PdTiCl6 in I2_12_12_1 was studied in r2SCAN meta-GGA, where its volume of the conventional unit cell equals 4424 Å³ and its number of atoms in the cell equals 128.

Within GGA-PBEsol, CsRbMg3SiAs4 in P2 is found to have a volume of the unit cell (Z = 1) of 270.5 Å³.

CrSeSO8 in Cm was studied in r2SCAN+D3(BJ), where its unit cell volume equals 286.1 Å³ and its number of atoms in the cell equals 22.

Within SevenNet-l3i5 (machine-learned potential), CuAu-I-type PtMn (remark: doubtful: it relaxed to a cell whose proportions differ from the given one's by over 8%) is found to have a unit cell volume of 30.43 Å³ and a number of formula units Z of 1.

Within r2SCAN meta-GGA, NdCr4Al8 in I4/mmm is found to have a unit cell volume (26 atoms) of 430.8 Å³.

Dy2Pd2Ga in C2/c was studied in r2SCAN meta-GGA, where its volume of the unit cell (20 atoms) equals 405.4 Å³.

Within r2SCAN meta-GGA, Ti3SiC2 in P63/mmc is found to have a unit-cell volume (12 atoms) of 144.1 Å³.

Within r2SCAN meta-GGA, KZn4P3 in R-3m is found to have a volume of the conventional unit cell (hexagonal axes, Z = 3) of 478.1 Å³.

Within r2SCAN meta-GGA, LaRu4Ge6 in I-42m is found to have a cell volume V (Z = 2) of 390.7 Å³ and a volume per atom of 17.76 Å³.

Within MS2, Hf2CoPt2Si4 in Imm2 is found to have a volume of the conventional unit cell (Z = 2) of 300.8 Å³.

Within r2SCAN+rVV10, HfW4S10 in C2/m is found to have a unit cell volume of 575.5 Å³ and a number of formula units Z of 2.

Within PBE+U, cubic perovskite BaTiO3 is found to have a volume of the unit cell (5 atoms) of 66.13 Å³.

CaTi2O4 in Cmcm was studied in r2SCAN+U, where its unit-cell volume (Z = 4) equals 309.7 Å³.

Within r2SCAN+rVV10, Ti2CO in R-3m is found to have a cell volume (hexagonal axes) of 239.5 Å³ and a number of atoms in the cell of 24.

InAlMo2O8 in P-3m1 was studied in BLYP, where its volume of the conventional unit cell equals 216.2 Å³ and its number of atoms in the cell equals 12.

Within BEEF-vdW, Rh3CuAl4 in P4/mmm is found to have a volume of the unit cell of 108.8 Å³, a number of atoms in the cell of 8 and a volume per atom of 13.59 Å³.